Calculations on RuPt8Ga7Sn8 (F-43m, no. 216) with DFT (PBEsol) yield a magnetic moment per formula unit of 0.00 μB.

With r2SCAN+U+rVV10, we obtain for CsPb2CrBr8 (P-1) a magnetic moment per formula unit of 0.00 μB.

With DFT (PBEsol), we obtain for Pd3Cu21Ag2Au10 (C2/m, no. 12) a magnetic moment per formula unit of 0.00 μB.

Calculations on Sc2O2Se (Pnma, no. 62) with DFT (r2SCAN) yield a magnetic moment per formula unit of 0.00 μB.

With r2SCAN+rVV10, we obtain for Cu4WSe5 (P3, no. 143) a magnetic moment per formula unit of 0.00 μB.

With r2SCANh, we obtain for LiNb2O5 (P-1, no. 2) (remark: the magnetic order is undecided) a magnetic moment per formula unit of 1.00 μB.

With r2SCAN+U, we obtain for MgFeF6 (C2, no. 5) (remark: the magnetic order is undecided) a magnetic moment per formula unit of 0.00 μB.

Calculations on CuIn2SnO6 (P-6m2, no. 187) with hybrid DFT (HSE06) (remark: another spin order may be lower) yield a magnetic moment per formula unit of 1.06 μB.

With DFT (r2SCAN), we obtain for Y2IrSn2 (C2/m, no. 12) a magnetic moment per formula unit of 0.00 μB.

With DFT (PBEsol), we obtain for Sc7Fe2Te2 (Imm2, no. 44) a magnetic moment per formula unit of 0.61 μB.

Calculations on MgAlBO4 (P21/m, no. 11) with PBE0 yield a magnetic moment per formula unit of 0.00 μB.

With r2SCAN+rVV10, we obtain for Cu2Ga2TeS3 (C2, no. 5) a magnetic moment per formula unit of 0.00 μB.

Calculations on CrAsS4 (C2/m) with rVV10 (remark: other calculations of this phase find no net moment) yield a magnetic moment per formula unit of 2.94 μB.

Calculations on MgMoBr6 (R-3, no. 148) with DFT (LDA) (remark: another spin order may be lower) yield a magnetic moment per formula unit of 2.0 μB.

Calculations on Ca2YbCd2As2Se2 (R-3m, no. 166) with DFT (r2SCAN) yield a magnetic moment per formula unit of 0.00 μB.

Calculations on YAgCdP2 (P3m1, no. 156) with BEEF-vdW yield a magnetic moment per formula unit of 0.00 μB.

With DFT (PBEsol), we obtain for ScTi14Re5OsB18 (Amm2, no. 38) a magnetic moment per formula unit of 0.00 μB.

Calculations on La4BiO4I (Cmmm, no. 65) with DFT (r2SCAN) yield a magnetic moment per formula unit of 0.00 μB.

Calculations on Rb2InVBr6 (I4/m, no. 87) with r2SCAN+U+rVV10 yield a magnetic moment per formula unit of 0.00 μB.

With r2SCAN+rVV10, we obtain for BaAgSeF (P4/nmm, no. 129) a magnetic moment per formula unit of 0.00 μB.

Calculations on CsYbS2 (P63/mmc, no. 194) with r2SCAN+rVV10 yield a magnetic moment per formula unit of 0.00 μB.

With r2SCAN+rVV10, we obtain for BiInO2 (R-3m, no. 166) a magnetic moment per formula unit of 0.00 μB.

With DFT (PBEsol), we obtain for NaNiO2 (P21/c) (remark: other calculations of this phase find no net moment) a magnetic moment per formula unit of 1.0 μB.

Calculations on Li3Fe4NiO8 (C2/m, no. 12) with PBE+U yield a magnetic moment per formula unit of 6.99 μB.